{"compound": "amorphous tantalum silicon oxide (Ta0.77Si0.23O2.385)", "method": "r2SCAN with HSE06's shift", "remark": "a learned potential made the glass", "calculated Tauc band gap [eV]": 4.833, "optical constant n at 633 nm": 1.953}
{"compound": "amorphous tantalum zirconium oxide (Ta0.76Zr0.24O2.38)", "method": "r2SCAN with HSE06's shift", "remark": "a learned potential made the glass", "calculated Tauc band gap [eV]": 4.676, "optical constant n at 633 nm": 2.123}
{"compound": "a-HfAlON (25.1 at.% Hf, 11.8 at.% Al, 53.7 at.% O and 9.5 at.% N)", "method": "r2SCAN with HSE06's shift", "remark": "a learned potential made the glass", "calculated Tauc band gap [eV]": 4.242, "optical constant n at 633 nm": 2.091}
{"compound": "Hf0.5La0.29Zr0.21OxNy glass (N/(N+O) = 0.17)", "method": "r2SCAN with HSE06's shift", "remark": "a learned potential made the glass", "calculated Tauc band gap [eV]": 3.892, "optical constant n at 633 nm": 2.238}
{"compound": "amorphous Y40Sc29La17Zr14 oxide", "method": "r2SCAN with HSE06's shift", "remark": "a learned potential made the glass", "calculated Tauc band gap [eV]": 5.349, "optical constant n at 633 nm": 2.060}
{"compound": "a-AlSiHfON (25.8 at.% Al, 12.7 at.% Si, 3.8 at.% Hf, 29.4 at.% O and 28.3 at.% N)", "method": "r2SCAN with HSE06's shift", "remark": "a learned potential made the glass", "calculated Tauc band gap [eV]": 4.018, "optical constant n at 633 nm": 1.913}